Calculated properties

PBE predicts that CrSi2 (chromium disilicide) [Fm-3m] (remark: another spin order may be lower) has a total magnetic moment per formula unit of 2.82 μB.

r2SCAN predicts that Sr2Sc2Ta3Fe2Co2Sb5S2 [I-4m2] has a total magnetic moment per formula unit of 0.00 μB.

r2SCAN+D4 predicts that SBr2 (sulfur dibromide) [P3_1] has a total magnetic moment per formula unit of 0.00 μB.

r2SCAN+rVV10 gives Al2Si4O12 [P-1] a total magnetic moment per formula unit of 0.00 μB.

r2SCAN gives L10 HgPt a total magnetic moment per formula unit of 0.00 μB.

r2SCAN+D4 predicts that IrSe2Br [Pca2_1] has a total magnetic moment per formula unit of 0.00 μB.

PBEsol+SOC predicts that ScGdSi [I4/mmm] has a total magnetic moment per formula unit of 7.79 μB.

r2SCAN+SOC gives MnBO3 [R-3c] (remark: another spin order may be lower) a total magnetic moment per formula unit of 4.00 μB.